Ca1 Co1 Np1 O6 (P-31c) / r²SCAN+U shifted to the HSE06 gap / index of refraction at 589 nm for light polarized perpendicular to the c-axis: 2.40 / refractive index n$_{c}$ at 589 nm: 2.14
KOsOCl$_{4}$ (C2/m) / r²SCAN+rVV10 shifted to the HSE06 gap / refractive index n for 589 nm light polarised nearly normal to the b–c plane: 2.15 / index of refraction at 589 nm for light polarized 7° from the c-axis: 2.31 / real part of the refractive index for E ∥ b at 589 nm: 5.73
YZnAsO (R$\bar{3}$m) / r²SCAN shifted to the HSE06 gap / index of refraction at 589 nm for light polarized perpendicular to the c-axis: 3.14 / refractive index n$_{c}$ at 589 nm: 3.20
Mg$_{6}$MnVO$_{8}$ (P4/mmm) / r²SCAN+U shifted to the HSE06 gap / index of refraction at 589 nm for light polarized perpendicular to the c-axis: 1.88 / refractive index n$_{c}$ at 589 nm: 1.82
Na2MgPuCl8 (P2/m) / r²SCAN+rVV10 shifted to the HSE06 gap / refractive index at 589 nm in a direction 30° from the a axis: 1.85 / index of refraction at 589 nm for light polarized 33° from the c-axis: 1.94 / real part of the refractive index for E ∥ b at 589 nm: 1.95
Li2Mn3AlO8 (C2/m) / r²SCAN+U shifted to the HSE06 gap / refractive index at 589 nm in a direction 15° from the a axis: 2.16 / index of refraction at 589 nm for light polarized 48° from the c-axis: 2.26 / real part of the refractive index for E ∥ b at 589 nm: 2.33
BaV$_{13}$O$_{18}$ (P1) / r²SCAN+U shifted to the HSE06 gap / n(589 nm) at 10° from the b axis: 2.74 / refractive index at 589 nm in a direction 52° from the a axis: 2.25 / index of refraction at 589 nm for light polarized 37° from the c-axis: 2.84
Ba2Sr2Y2Cu6O13 (Fmm2) / r²SCAN shifted to the HSE06 gap / index of refraction for a-polarized light (589 nm): 2.63 / real part of the refractive index for E ∥ b at 589 nm: 3.48 / refractive index n$_{c}$ at 589 nm: 2.33
Ba$_{3}$BiP (P2$_{1}$/c) / r²SCAN+rVV10 shifted to the HSE06 gap / index of refraction at 589 nm for light polarized 41° from the c-axis: 3.16 / refractive index at 589 nm in a direction 30° from the a axis: 3.50 / real part of the refractive index for E ∥ b at 589 nm: 3.67
RbBa$_{2}$SbO$_{5}$ (Immm) / r²SCAN shifted to the HSE06 gap / index of refraction for a-polarized light (589 nm): 1.90 / real part of the refractive index for E ∥ b at 589 nm: 1.88 / refractive index n$_{c}$ at 589 nm: 1.92
InSbS (C2/m) / r²SCAN+rVV10 shifted to the HSE06 gap / refractive index at 589 nm in a direction 4° from the a axis: 3.21 / real part of the refractive index for E ∥ b at 589 nm: 3.52 / refractive index at 589 nm nearly normal to the ab plane: 3.88
LiLaBiH (P4/nmm) / r²SCAN shifted to the HSE06 gap / index of refraction at 589 nm for light polarized perpendicular to the c-axis: 4.30 / refractive index n$_{c}$ at 589 nm: 4.02
RbUTiO5 (C2/c) / r²SCAN+U shifted to the HSE06 gap / refractive index at 589 nm in a direction 8° from the a axis: 1.92 / real part of the refractive index for E ∥ b at 589 nm: 1.98 / refractive index at 589 nm nearly normal to the ab plane: 1.98
silver bismuth tungstate (AgBiW$_{2}$O$_{8}$) (C2/m) / r²SCAN shifted to the HSE06 gap / real part of the refractive index for E ∥ b at 589 nm: 2.29 / index of refraction at 589 nm for light polarized 25° from the c-axis: 2.31 / refractive index at 589 nm in a direction 13° from the a axis: 2.42
KBaFeO$_{3}$ (Cmce) / r²SCAN+U shifted to the HSE06 gap / index of refraction for a-polarized light (589 nm): 1.85 / real part of the refractive index for E ∥ b at 589 nm: 1.89 / refractive index n$_{c}$ at 589 nm: 1.89
Bi$_{2}$InO$_{4}$F (C2/m) / r²SCAN shifted to the HSE06 gap / refractive index n for 589 nm light polarised nearly normal to the b–c plane: 2.31 / index of refraction at 589 nm for light polarized 3° from the c-axis: 2.37 / real part of the refractive index for E ∥ b at 589 nm: 2.38